First-principles data

Formula; Symmetry; Theory; Result
CaNi6Sb4; #187; DFT-r2SCAN; "energy above hull 92 meV/atom; cohesive energy 3.90 eV/atom; states at Fermi level 0.46 per eV per atom; unenhanced Sommerfeld coefficient 11.9 mJ/(mol K²); density 8.07 g/cm³; formation energy with spin-orbit coupling -0.248 eV/atom"
Hf3Pd4Ge2Si2; Immm; DFT-r2SCAN; "energy above hull 53 meV/atom; cohesive energy 5.57 eV/atom; states at Fermi level 0.19 per eV per atom; unenhanced Sommerfeld coefficient 4.8 mJ/(mol K²); density 10.79 g/cm³; formation energy with spin-orbit coupling -0.790 eV/atom"
CuZn3; Cmcm; DFT-r2SCAN; "energy above hull 18 meV/atom; cohesive energy 2.15 eV/atom; states at Fermi level 0.21 per eV per atom; unenhanced Sommerfeld coefficient 2.00 mJ/(mol K²); density 8.19 g/cm³"
Bi3Zr4; #220; DFT-r2SCAN; "energy above hull 46 meV/atom; cohesive energy 4.65 eV/atom; states at Fermi level 0.75 per eV per atom; unenhanced Sommerfeld coefficient 12.32 mJ/(mol K²); density 9.59 g/cm³; formation energy with spin-orbit coupling -0.387 eV/atom"
Mg5RhPd4; P4/mmm; DFT-r2SCAN; "energy above hull 6 meV/atom; cohesive energy 3.73 eV/atom; states at Fermi level 0.27 per eV per atom; unenhanced Sommerfeld coefficient 6.3 mJ/(mol K²); density 6.98 g/cm³"
AlV4W3; #47; DFT-r2SCAN; "energy above hull 51 meV/atom; cohesive energy 5.91 eV/atom; states at Fermi level 0.62 per eV per atom; unenhanced Sommerfeld coefficient 11.76 mJ/(mol K²); density 11.29 g/cm³; cohesive energy with spin-orbit coupling 5.75 eV/atom"
Au9In2Zn; #2; DFT-r2SCAN; "energy above hull 40 meV/atom; cohesive energy 3.19 eV/atom; states at Fermi level 0.26 per eV per atom; unenhanced Sommerfeld coefficient 7.3 mJ/(mol K²); density 15.04 g/cm³; formation energy with spin-orbit coupling -0.106 eV/atom"
Ti5IrZn4; P4/mmm; DFT-r2SCAN; "energy above hull 60 meV/atom; cohesive energy 4.01 eV/atom; states at Fermi level 0.57 per eV per atom; unenhanced Sommerfeld coefficient 13.4 mJ/(mol K²); density 7.61 g/cm³; formation energy with spin-orbit coupling -0.366 eV/atom"